Simulation summary

r²SCAN+rVV10 run on a-Al₀.₇Hf₀.₃O₀.₉₇N₀.₄₆ (remark: a learned potential made the glass) finished: vibrational specific heat (harmonic, T = 500 K) = 0.544 J g⁻¹ K⁻¹, vibrational specific heat (harmonic, T = 600 K) = 0.570 J g⁻¹ K⁻¹